crystal, space group, system, theory, work function [eV]
BaAu2InSn, "P4/nmm, tetragonal", "(001) face, Ba-terminated, with Au beneath", DFT-r2SCAN, 1.88
KTi22N22, "P4/mmm, tetragonal", "(001) face, alternative termination", DFT-r2SCAN, 2.39
YZrAs, I4/mmm, "(101) surface, ending in Y over Zr", DFT-r2SCAN, 3.38
AgIn3As2Te2, "P-4m2, tetragonal", "(101) face, Te-terminated, with In and Te beneath", r2SCAN+rVV10, 5.18
CaFe2Si2, I4/mmm, (105) surface, DFT-r2SCAN, 3.35
Ba4InIr3O12, "C2/m, monoclinic", "(110) face, In-terminated, with Ba beneath", DFT-r2SCAN, 3.94
BaPt4Al4, -, "(101)-oriented film, approximately 8 Å thick, indexed in the unit cell of the ordered structure", HISS+SOC, 4.28
CaIrZn3, "P4/nmm, tetragonal", "(110) face, CaZn-terminated, with IrZn2 beneath", DFT-r2SCAN, 3.44
CaNi2Ga, P63/mmc, "(10-10) surface, 3.5 Å film", DFT-PBEsol, 3.10
RhNbO4, Cmmm, (010) surface, DFT-r2SCAN, 5.53
PdAu4, "C2/m, monoclinic", "(001) face, Au-terminated, with Au and Pd beneath", DFT-r2SCAN, 5.09
Nb9MoO25, "C2, monoclinic", "(100) face, O-terminated, with Nb, O (out of NbO), a half layer of O, Nb (out of NbO), O, O and O beneath", r2SCAN+U, 3.70
Sc2SbSe, "Pmmn, orthorhombic", (011) face, DFT-r2SCAN, 3.24
LiIrB, "Fddd, orthorhombic", "(010) face, terminated by 2 Li, with B beneath", DFT-r2SCAN, 3.28
VCuAl, -, "(001)-oriented film, thickness ~8 Å, Ag replacing the outermost Cu atoms", optB86b-vdW, 4.72
Sc2HfB6, "P6/mmm, hexagonal", (10-13) face, DFT-r2SCAN, 3.91
Zr5Sn3Se, "P6_3/mcm, hexagonal", "(0001) face, terminated by ZrSe (out of Zr2Se), with Zr3Sn3 beneath", DFT-r2SCAN, 3.74
CaGdPd2As2, "P6_3/mmc, hexagonal", (10-14) face, DFT-r2SCAN, 4.11
ordered Zr0.5Ti0.5NiCuAl, "P-4m2, tetragonal", "(101) face, Cu-terminated, with Cu and 2 Al beneath", DFT-r2SCAN, 3.82
Mg5Rh2, "P6_3/mmc, hexagonal", "(10-10) face, terminated by 2 Mg, with Mg beneath", DFT-r2SCAN, 3.38
V2MoRu, "Fm-3m, cubic", (331) face, r2SCAN+rVV10, 4.27
VCoGe, "Pnma, orthorhombic", (100) face, DFT-r2SCAN, 4.01
PdAuF4, "C2/c, monoclinic", "(001) face, F-terminated, with PdF2 beneath", DFT-r2SCAN, 7.23
YbPd2Ge2, "I4/mmm, tetragonal", "(001) face, terminated by a half layer of Yb, with Ge beneath", DFT-r2SCAN, 2.59
SrRh2Ge2, "I4/mmm, tetragonal", "(103) face, Rh-terminated, with Ge beneath", DFT-r2SCAN, 3.77
Fe5Ga3, "Cmmm, orthorhombic", (221) face, DFT-r2SCAN, 4.65
TiTaN, "Pnma, orthorhombic", "(010) face, TiTaN-terminated, with TiTaN beneath", DFT-r2SCAN, 4.07
In2AlSb3, "Cm, monoclinic", "(010) face, 5.8 Å thin film", DFT-r2SCAN, 4.33
Fe6CoSi, "P4/mmm, tetragonal", (111) face, DFT-r2SCAN, 4.17
Ru2HfSi, "Fm-3m, cubic", "(110) face, Ru2HfSi-terminated, with Ru2HfSi beneath", DFT-r2SCAN, 4.18
Sc5S7, "C2/m, monoclinic", "(101) face, S-terminated, with S, S and Sc beneath", DFT-r2SCAN, 4.39
GdIr, "Cmcm, orthorhombic", (110) face, DFT-r2SCAN, 2.42